Simulation summary

DFT-r2SCAN gives Sc$_{3}$ZnAl$_{3}$Ge$_{2}$ (P$\bar{6}$2m) a lattice constant a of 6.801 Å, a lattice constant c of 3.944 Å, a density of 4.482 g/cm³, a mean distance to the nearest neighbour of 2.637 Å and a shortest distance between two atoms of 2.582 Å.
DFT-r2SCAN predicts that PdNi$_{4}$Cu$_{4}$In$_{3}$ (P3m1) (under 3 GPa pressure) has a lattice constant a of 4.199 Å, a lattice constant c of 10.45 Å, a density of 9.779 g/cm³, a mean distance to the nearest neighbour of 2.519 Å, a shortest distance from In to its first shell of neighbours of 2.469 Å and a longest distance from In to its first shell of neighbours of 3.085 Å.